With r²SCAN, we obtain for AgKO (I4/mmm) (at a temperature of 300 K) a frequency below which heat is carried in 100 nm grains (50%) of 44 cm-1 and a frequency below which heat is carried in 100 nm grains (90%) of 116 cm-1.
With r²SCAN, we obtain for La3Ca2Sb3O14 (R-3m) (at a temperature of 300 K) a frequency below which heat is carried in 100 nm grains (50%) of 79 cm-1 and a frequency below which heat is carried in 100 nm grains (90%) of 292 cm-1.
Calculations on triclinic ruthenium tetraphosphide (at a temperature of 600 K) with r²SCAN yield a frequency below which heat is carried in 100 nm grains (50%) of 119 cm-1 and a frequency below which heat is carried in 100 nm grains (90%) of 220 cm-1.
With r²SCAN, we obtain for LiErP4O12 (lithium erbium tetraphosphate) (C2/c) (at a temperature of 300 K) a frequency below which heat is carried in 100 nm grains (50%) of 62 cm-1 and a frequency below which heat is carried in 100 nm grains (90%) of 356 cm-1.
With r2SCAN+U, we obtain for Sn2CoO5 (Cmcm) (at a temperature of 600 K) a frequency below which heat is carried in 100 nm grains (50%) of 73 cm-1 and a frequency below which heat is carried in 100 nm grains (90%) of 393 cm-1.
Calculations on Ni5Mg3O8 (R-3m) (at a temperature of 300 K) with r2SCAN+U yield a frequency below which heat is carried in 100 nm grains (50%) of 134 cm-1 and a frequency below which heat is carried in 100 nm grains (90%) of 322 cm-1.
With r²SCAN, we obtain for CsPdAlF6 (Pnma) (at 300 K) a frequency below which heat is carried in 100 nm grains (50%) of 155 cm-1 and a frequency below which heat is carried in 100 nm grains (90%) of 540 cm-1.
Calculations on BaLu2O4 (Fd-3m) (at 300 K) with r²SCAN yield a frequency below which heat is carried in 100 nm grains (50%) of 55 cm-1 and a frequency below which heat is carried in 100 nm grains (90%) of 149 cm-1.
With r2SCAN+rVV10, we obtain for ZnMnCr4Te8 (F-43m) (at 300 K) a frequency below which heat is carried in 100 nm grains (50%) of 47 cm-1 and a frequency below which heat is carried in 100 nm grains (90%) of 88 cm-1.
Calculations on GaMnCe3S7 (P63) (at a temperature of 300 K) with r²SCAN yield a frequency below which heat is carried in 100 nm grains (50%) of 40 cm-1 and a frequency below which heat is carried in 100 nm grains (90%) of 109 cm-1.
Calculations on AgAlCr4S8 (F-43m) (at 300 K) with r²SCAN yield a frequency below which heat is carried in 100 nm grains (50%) of 68 cm-1 and a frequency below which heat is carried in 100 nm grains (90%) of 212 cm-1.
Calculations on Zn4Y8Ba5O21 (I4/m) (at a temperature of 600 K) with r²SCAN yield a frequency below which heat is carried in 100 nm grains (50%) of 56 cm-1 and a frequency below which heat is carried in 100 nm grains (90%) of 253 cm-1.
Calculations on NaTa3O8 (Ibam) (at 300 K) with r²SCAN yield a frequency below which heat is carried in 100 nm grains (50%) of 96 cm-1 and a frequency below which heat is carried in 100 nm grains (90%) of 578 cm-1.
Calculations on Bi2EuO4Br (P4/mmm) (at a temperature of 600 K) with r²SCAN yield a frequency below which heat is carried in 100 nm grains (50%) of 68 cm-1 and a frequency below which heat is carried in 100 nm grains (90%) of 329 cm-1.
Calculations on FeWSi (F-43m) (at a temperature of 600 K) with r²SCAN yield a frequency below which heat is carried in 100 nm grains (50%) of 116 cm-1 and a frequency below which heat is carried in 100 nm grains (90%) of 333 cm-1.
Calculations on Gd2S3-type scandia (at a temperature of 300 K) with r²SCAN yield a frequency below which heat is carried in 100 nm grains (50%) of 169 cm-1 and a frequency below which heat is carried in 100 nm grains (90%) of 387 cm-1.
With r²SCAN, we obtain for AgNi2VS4 (P-42m) (at 300 K) a frequency below which heat is carried in 100 nm grains (50%) of 35 cm-1 and a frequency below which heat is carried in 100 nm grains (90%) of 96 cm-1.
Calculations on ZnAl2SiO6 (C2/c) (at 600 K) with r²SCAN yield a frequency below which heat is carried in 100 nm grains (50%) of 74 cm-1 and a frequency below which heat is carried in 100 nm grains (90%) of 446 cm-1.
Calculations on VP2S6 (P1) (at a temperature of 300 K) with r2SCAN+rVV10 yield a frequency below which heat is carried in 100 nm grains (50%) of 66 cm-1 and a frequency below which heat is carried in 100 nm grains (90%) of 134 cm-1.
Calculations on Na2SeO4 (Fddd) (at 300 K) with r²SCAN yield a frequency below which heat is carried in 100 nm grains (50%) of 59 cm-1 and a frequency below which heat is carried in 100 nm grains (90%) of 180 cm-1.
With r²SCAN, we obtain for Th2N2Te (I4/mmm) (at a temperature of 300 K) a frequency below which heat is carried in 100 nm grains (50%) of 88 cm-1 and a frequency below which heat is carried in 100 nm grains (90%) of 421 cm-1.
Calculations on Cr8FeZn3S16 (R3m) (at a temperature of 300 K) with r²SCAN yield a frequency below which heat is carried in 100 nm grains (50%) of 77 cm-1 and a frequency below which heat is carried in 100 nm grains (90%) of 172 cm-1.
Calculations on Bi2TmO4I (P4/mmm) (at a temperature of 300 K) with r²SCAN yield a frequency below which heat is carried in 100 nm grains (50%) of 73 cm-1 and a frequency below which heat is carried in 100 nm grains (90%) of 312 cm-1.
With r²SCAN, we obtain for Sc2CrTeO8 (Cmmm) (at 300 K) a frequency below which heat is carried in 100 nm grains (50%) of 124 cm-1 and a frequency below which heat is carried in 100 nm grains (90%) of 311 cm-1.